Within r²SCAN, Yb3TaO6 (C2/m) is found to have a states at the Fermi level of 1.23 per eV per atom.
Within HSE, Rb2BaU2O7 (I4/mmm) is found to have a theoretical least direct gap of 3.78 eV.
Sr2Pt4Zn3Ge (P-4m2) was studied in r²SCAN (remark: metallic, and in good metals electrons carry most of the heat), where its bulk over shear modulus equals 4.43, its longitudinal sound speed equals 3.58 km/s, its transverse sound speed equals 1.49 km/s, its mean sound speed equals 1.69 km/s, its Debye temperature equals 186 K and its minimum lattice thermal conductivity equals 0.50 W/(m K).
Within r²SCAN, ZrCuAgZn (F-43m) is found to have a mean Bader charge (Zr) of 1.55 e, a mean Bader charge (Cu) of -0.65 e, a mean Bader charge (Ag) of -0.86 e and a mean Bader charge (Zn) of -0.05 e.
The O_{As} defect in Ga8SbAs7 (F-43m) (site 24g at 0.0 0.25 0.25) was studied in r²SCAN with HSE06 band edges, where its transition level above valence band (+1/-1) equals 0.38 eV and its transition level below conduction band (+1/-1) equals 0.53 eV.
Within r²SCAN, Sc5ZrN4 (C2/m) is found to have a volume of 14.1 Å³/atom.
Within r²SCAN+rVV10, TlAg2InSe4 (I-4) is found to have an absorption of a small sphere in water (400 to 700 nm) of 12 μm²/μm³ and an absorption of a small sphere in water (700 to 1350 nm) of 4.0 μm²/μm³.
Within r²SCAN, MoFeRh6 (P4/mmm) is found to have a mean Bader basin volume (Mo) of 12.2 Å³, a mean Bader basin volume (Fe) of 10.2 Å³ and a mean Bader basin volume (Rh) of 14.6 Å³.
Within r²SCAN+rVV10, SrGe2F6 (C2/m) is found to have a percent change of axes for 1 percent of volume (a) of 0.40, a percent change of axes for 1 percent of volume (b) of 0.15 and a percent change of axes for 1 percent of volume (c) of 0.49.
Within r²SCAN and r²SCAN+rVV10, Mo3Se2S4 (P-6m2) is found to have a refractive indices for light polarised (across c) of 3.846 and a refractive indices for light polarised (along c) of 2.309.
W3Mn (Pm-3n) was studied in r²SCAN, where its states at Fermi level with spin-orbit coupling equals 0.72 per eV per atom and its cohesive energy with spin-orbit coupling equals 6.36 eV/atom.
Within r²SCAN+U shifted to the HSE06 gap, NiAlAtO6 (P42nm) is found to have a refractive index at 589 nm (across c) of 3.14 and a refractive index at 589 nm (along c) of 3.25.